First-principles data

We ran r²SCAN on Cd2GeO4 (R-3, no. 148) and found that its calculated Kane energy at the minimum direct band gap is 0.00 eV.